PBEsol+DMFT at 600 K with a fixed double counting, paramagnetic run on Heusler Pd2TiSn, double counting: fixed, kelvin: 600 finished: gap in the paramagnetic DMFT spectral function = 0.0 eV, m*/m_band (DMFT) = 1.20, linear specific-heat coefficient γ (DMFT, per f.u.) = 6.3 mJ/(mol K²), largest PM-state long-lived site magnetic moment along one axis calculated with DMFT = 0.20 Bohr magnetons, largest DMFT instantaneous local moment m_inst along the spin quantisation axis = 1.64 Bohr magnetons
r2SCAN+rVV10 with HSE06 band edges run on TaBO4(110) [I4_1/amd] deposited on ZnSiO3(100) [C2/c] finished: VBO (TaBO4 − ZnSiO3) = -0.91 eV, CBO (TaBO4 − ZnSiO3) = -1.17 eV
r2SCAN+U shifted to the HSE06 gap run on Sr4TiMo3O12 in P2/m, #10 finished: static refractive index n(0) = 2.69, ε∞ = 7.25, index of refraction n for 589 nm light = 2.11, long-wavelength birefringence = 0.320, birefringence (λ = 589 nm) = 1.388, direct-transition absorption onset at α = 1 × 10⁴ cm⁻¹ = 1.26 eV
PBEsol+DMFT run on CoNi3Ag4 in R3m, #160 finished: largest long-lived d-shell local moment in the paramagnetic state = 1.610 Bohr magnetons, largest instantaneous d-shell magnetic moment = 1.867 Bohr magnetons
PBEsol run on Al12GeP7As2Sb2 in P1, #1, closely spaced impurity pair (remark: doubtful: the reference from which the result counts may be unsound) finished: pair binding energy (negative = bound) = -0.204 eV
r2SCAN with HSE06 band edges run on Cu6Hg3As4S12 in R3, Co on As's site, site 9b at 0.17 0.12 0.99 finished: (0/-) CTL above the VBM = 0.54 eV, (0/-) CTL below the CBM = 0.71 eV
r2SCAN with HSE06 band edges run on LiBeP in P4/nmm, #129, antisite Be on the Li sublattice, in the growth limit that most favours this defect finished: E_f(q = +1, EF = E_VBM) = 0.44 eV, E_f(q = 0, EF = E_VBM) = 2.04 eV, E_f(q = -1, EF = E_VBM) = 3.83 eV, E_f(q = -2, EF = E_VBM) = 6.01 eV
r2SCAN run on Y4RuCu2Zn in R-3m, #166 finished: real part of the dielectric function at 633 nm = -1.3, imaginary part of the dielectric function at 633 nm = 14
MACE-MPA-0 (machine-learned potential) run on ZnPtAl5 in P4/mmm, #123 finished: bulk elastic modulus = 93 GPa
r2SCAN run on Mn2Ni3Ge in R-3m, #166 finished: electron occupation of the 3d subshell per manganese atom = 5.5, EF-referenced center of mass of the occupied Mn 3d partial DOS = -3.28 eV, electron occupation of the 3d subshell per nickel atom = 8.9, EF-referenced center of mass of the occupied Ni 3d partial DOS = -2.08 eV, electron occupation of the 4s subshell per germanium atom = 1.5, EF-referenced center of mass of the occupied Ge 4s partial DOS = -10.04 eV
r2SCAN run on La7Pt5 in C2/m, #12 finished: density of states at the Fermi level = 0.75 per eV per atom
PBEsol run on Ti2V3Fe in R-3m, W substituting for Ti, 1 in 8 finished: electronic density of states near the Fermi level (within about 0.4 eV) = 0.829 states/eV per atom
r2SCAN+SOC run on half-Heusler VCoSn in F-43m, #216, p-type conduction (remark: The undoped crystal's own electrons and holes change the coefficient by 10 μV/K or more up to 10¹⁸ per cm³ at 600 K and up to 10¹⁹ at 900 K, and the second set's often at heavier doping and lower temperature too. Those values hang on the gap, and on giving electrons and holes the same relaxation time) finished: S at carrier concentration 1e+18 cm⁻³ and T = 900 K = 42 uV/K, S at carrier concentration 1e+19 cm⁻³ and T = 900 K = 405 uV/K, S at carrier concentration 1e+20 cm⁻³ and T = 900 K = 503 uV/K, S at carrier concentration 1e+21 cm⁻³ and T = 900 K = 313 uV/K
r2SCAN run on Sr6GaN5 in P6_3/mcm, #193, XPS Sr 3d signal, reference: strontium, in space group 225 finished: core-electron binding energy (CEBE) measured from the VB top = 132.08 eV, XPS chemical shift = -2.12 eV, core-level shift in the initial-state approximation = -3.07 eV, core-hole screening contribution to the binding energy shift = 0.95 eV
rev-vdW-DF2 run on Al2SnO5 in Cmcm, #63 finished: calculated minimum vertical band gap = 3.472 eV
r2SCAN run on ZnNb3Se6 in P6_322, #182 finished: bulk elastic modulus = 70 GPa
r2SCAN run on V5MoSb2 in P-4m2, #115 finished: formation energy per atom = -0.25 eV per atom
r2SCAN run on Ca2In8Al in P4/mmm, #123 finished: abs. cross section per particle volume (small sphere in water, 400–700 nm) = 11 μm²/μm³, abs. cross section per particle volume (small sphere in water, 700–1350 nm) = 2.1 μm²/μm³
LDA run on Cd6SSe5 in C2/m finished: formation energy per atom = -0.48 eV per atom
r2SCAN+rVV10 run on C6H9NO5S in P2_1, #4 finished: C46 = -0.9 GPa
r2SCAN run on ErNiAl4 in Cmcm finished: mean imaginary part of the interband dielectric function from 800 to 2500 nm = 37
r2SCAN run on Ti2Nb2In in C2/m finished: abs. cross section per particle volume (small sphere in water, 400–700 nm) = 12 μm²/μm³, abs. cross section per particle volume (small sphere in water, 700–1350 nm) = 3.8 μm²/μm³
r2SCAN run on Yb4Mg3H14 in P-62m, #189 (remark: has imaginary modes; without LO-TO splitting) finished: maximum zone-center phonon frequency (no LO-TO splitting) = 1568 1/cm
r2SCAN run on MgAg2ZnAl in P3m1, #156 finished: shear modulus of elasticity = 33.3 GPa, Young's modulus of elasticity = 87.8 GPa, negative ratio of transverse to axial strain = 0.32, D_calc = 6.06 g/cm³, bulk modulus B = 78.7 GPa, universal anisotropy index A^U = 1.1